Computed values

crystal & symmetry & system & theory & remark & result \\
\hline
Sn3GeO8 & Immm & - & PBEsol+D3(BJ) & - & energy of mixing from SnO2 and GeO2 in the P42/mnm structure 31.86 meV/atom \\
CaCu5-type Co5Y & - & double counting: fixed, kelvin: 1200 & PBEsol+DMFT at 1200 K with a fixed double counting, paramagnetic & - & paramagnet's gap by DMFT 0.0 eV; mass enhancement by DMFT 2.04; electronic heat capacity coefficient γ by DMFT, per formula unit 79.9 mJ/(mol K²); paramagnet's largest lasting local moment along one axis by DMFT 0.97 μB; largest instantaneous local moment along one axis by DMFT 1.61 μB \\
Co3RbH6 & C2/m & - & r2SCAN meta-GGA & - & volume 11.1 Å³/atom \\
Ge3Sn2SiN8 & Pm & +3% [100] uniaxial strain & GGA-PBEsol & - & lattice constant a 8.416 Å; lattice constant b 3.145 Å; lattice constant c 8.221 Å; density 5.233 g/cm³; mean distance to the nearest neighbour 1.838 Å; shortest distance from Ge to its first shell of neighbours 1.828 Å \\
WTiC & I-4m2 & - & GGA-PBEsol & without LO-TO splitting & highest zone-center phonon frequency 813 cm-1 \\
SnSrTe2 & P2_12_12_1 & - & GGA-PBE & - & density 5.25 g/cm³; energy above competing phases 15 meV/atom; cohesive energy 3.41 eV/atom \\
Tl2LuInTe4 & I-42m & - & HSE06 hybrid DFT & - & calculated band gap 1.48 eV \\
Co2ZrIn & Fm-3m & - & r2SCAN meta-GGA & - & volume 15.6 Å³/atom \\